Calculated properties

| Crystal | Space group | System | Theory | Remark | Result | experiment |
|---|---|---|---|---|---|---|
| amorphous SiO2–Al2O3–Y2O3–B2O3 (78.8 mol% SiO2, 7.9 mol% Al2O3, 7.9 mol% Y2O3, 5.5 mol% B2O3) | - | - | r2SCAN+rVV10 | a learned potential made the glass | volumetric mass density 2.70 g/cm³ | - |
| amorphous ZnO–Ga2O3 (78 mol% ZnO, 22 mol% Ga2O3) | - | - | r2SCAN+rVV10 | a learned potential made the glass | volumetric mass density 5.43 g/cm³ | - |
| CrAlP2O2N4 | Pmc21, #26 | - | r2SCAN | - | crystal density 4.18 g/cm³; E_compound − E_competing phases 0 meV atom⁻¹; cohesive energy 5.25 eV per atom | - |
| ZnBaSbTe4 | Cmce, #64 | - | r2SCAN | - | crystal density 5.20 g/cm³; E_compound − E_competing phases 66 meV atom⁻¹; cohesive energy 2.92 eV per atom | - |
| Pd6Cu2AgZn3 | P-1 | - | r2SCAN | - | crystal density 10.39 g/cm³; mean NN distance 2.597 Å; lattice constant a 5.582 Å; unit-cell edge length b 5.927 Å; c 6.013 Å; mean Cu–neighbor distance (12 nearest neighbors) 2.714 Å | - |
| amorphous La61Nb39 oxide | - | - | r2SCAN+rVV10 | a learned potential made the glass | volumetric mass density 5.68 g/cm³ | - |
| W3V2O12 | Pbcn, #60 | - | r2SCAN+U | - | crystal density 4.90 g/cm³; E_compound − E_competing phases 44 meV atom⁻¹ | - |
| amorphous MgO–In2O3–SnO2–ZnO (32.2 mol% MgO, 14.9 mol% In2O3, 26.4 mol% SnO2, 26.4 mol% ZnO) | - | - | r2SCAN+rVV10 | a learned potential made the glass | mass per unit volume 5.715 g/cm³; modulus of elasticity 116.663 GPa; average coordination number of the cations 5.113; bond length averaged over all bonds 2.070 Å; formation energy -1.997 eV per atom | - |
| BiCdP | I212121, #24 | - | r2SCAN | - | crystal density 7.048 g/cm³; mean NN distance 2.623 Å; lattice constant a 4.920 Å; unit-cell edge length b 7.452 Å; c 9.056 Å; average distance from the Bi site to its 2 nearest neighbors 2.643 Å | - |
| Ta2Zr | P63/mmc, #194 | - | r2SCAN | - | crystal density 12.51 g/cm³; E_compound − E_competing phases 62 meV atom⁻¹; cohesive energy 7.15 eV per atom; total DOS at the Fermi energy 1.54 per eV per atom | - |
| Cs2Hf3Se6 | P21/c | no spin | r2SCAN+rVV10 | - | crystal density 6.58 g/cm³; cohesive energy 5.01 eV per atom; total DOS at the Fermi energy 0.358 per eV per atom | - |
| V2Bi | I4/mmm | - | r2SCAN+rVV10 | - | crystal density 8.95 g/cm³; cohesive energy 4.19 eV per atom; total DOS at the Fermi energy 0.395 per eV per atom | - |
| amorphous HfO2–MgO (75 mol% HfO2, 25 mol% MgO) | - | - | r2SCAN+rVV10 | a learned potential made the glass | mass per unit volume 8.394 g/cm³; modulus of elasticity 144.510 GPa; average coordination number of the cations 6.056; bond length averaged over all bonds 2.091 Å; formation energy -3.582 eV per atom | - |
| CaTe2 | Pnnm, #58 | - | r2SCAN | - | crystal density 4.39 g/cm³; E_compound − E_competing phases 109 meV atom⁻¹; cohesive energy 3.38 eV per atom | - |
| murdochite-type MnNi6O8 | Fm-3m, #225 | - | r2SCAN | - | crystal density 6.24 g/cm³; E_compound − E_competing phases 7 meV atom⁻¹; cohesive energy 4.94 eV per atom | - |
| cubic SrTiO3 | Pm-3m | - | r2SCAN | - | crystal density 5.11 g/cm³; E_compound − E_competing phases -46 meV atom⁻¹; cohesive energy 6.45 eV per atom | density 5.13 g/cm³ (specific gravity) |
| chalcopyrite zinc tin arsenide | - | - | r2SCAN | - | crystal density 5.48 g/cm³; E_compound − E_competing phases -93 meV atom⁻¹; cohesive energy 2.88 eV per atom | density 5.53 g/cm³ (chalcopyrite, pycnometric) |
| amorphous La2O3–HfO2–PbO–TeO2 (41.8 mol% La2O3, 44 mol% HfO2, 7.1 mol% PbO, 7.1 mol% TeO2) | - | - | r2SCAN+rVV10 | a learned potential made the glass | volumetric mass density 7.15 g/cm³ | - |
| nickel(II) sulfide | P213, #198 | - | PBEsol | - | crystal density 5.20 g/cm³; E_compound − E_competing phases 61 meV atom⁻¹; total DOS at the Fermi energy 1.00 per eV per atom | NiS (phase not stated): density 5.5 g/cm³ (298 K, hexagonal) |
| InAu4GeSb2 | Fmmm, #69 | - | r2SCAN | - | crystal density 11.4 g/cm³ | - |
| rhodium diphosphide | Pbca, #61 | - | r2SCAN | - | crystal density 6.09 g/cm³; E_compound − E_competing phases 22 meV atom⁻¹; cohesive energy 4.79 eV per atom | RhP2 (arsenopyrite, P21/c): density 6.12 g/cm³ (298 K) |
| GaLuSe2 | R-3m, #166 | - | HSE06 | - | crystal density 6.446 g/cm³; mean NN distance 2.900 Å; lattice constant a 4.053 Å; c 21.87 Å; average distance from the Lu site to its 6 nearest neighbors 2.829 Å | - |
| HfAg4Te3S | Cm, #8 | - | HSE06 | - | crystal density 6.495 g/cm³; mean NN distance 2.622 Å; lattice constant a 9.008 Å; unit-cell edge length b 9.191 Å; c 7.676 Å; lattice parameter β (conventional cell) 124.5 deg | - |
| W8BaK7O24 | Pm-3m, #221 | - | r2SCAN | - | crystal density 7.69 g/cm³; E_compound − E_competing phases 16 meV atom⁻¹; cohesive energy 5.87 eV per atom; total DOS at the Fermi energy 0.22 per eV per atom | - |
| amorphous Ta2O5–TiO2 (53.8 mol% Ta2O5, 46.2 mol% TiO2) | - | - | r2SCAN+rVV10 | a learned potential made the glass | volumetric mass density 6.70 g/cm³ | - |
| Bi2Pd | Pa-3, #205 | - | r2SCAN | - | crystal density 11.21 g/cm³; E_compound − E_competing phases 28 meV atom⁻¹; cohesive energy 3.07 eV per atom; total DOS at the Fermi energy 0.37 per eV per atom | Bi2Pd (α, C2/m): density 11.65 g/cm³ (X-ray density) |
| NiCd2O4 | P4122, #91 | - | r2SCAN+U | - | crystal density 6.89 g/cm³; E_compound − E_competing phases 58 meV atom⁻¹ | - |
| Cd2Li3SbO6 | C2/m, #12 | - | r2SCAN | - | crystal density 5.73 g/cm³; cohesive energy 3.95 eV per atom | - |
| Tc5Si3 | P4/mmm, #123 | - | r2SCAN | - | crystal density 9.11 g/cm³; E_compound − E_competing phases 21 meV atom⁻¹; cohesive energy 6.09 eV per atom; total DOS at the Fermi energy 0.41 per eV per atom | Tc5Si3 (phase not stated): density 8.968 g/cm³ (X-ray) |
| amorphous Ge39Sb19Se6.7S35.3 (at.%) | - | - | a learned potential | - | density (d) 4.241 g/cm³; number density 37.509 atoms/nm³; average number of nearest neighbors per atom 3.017 | - |
| Tl2MgTe2 | Ibam | - | r2SCAN+rVV10 | - | crystal density 6.65 g/cm³; E_compound − E_competing phases 49 meV atom⁻¹; cohesive energy 2.87 eV per atom | - |
| Ga4Ta3 | Immm, #71 | - | r2SCAN | - | crystal density 12.10 g/cm³; mean NN distance 2.606 Å; lattice constant a 2.834 Å; unit-cell edge length b 4.520 Å; c 17.61 Å; mean radius of the first coordination shell around the gallium site 2.576 Å | - |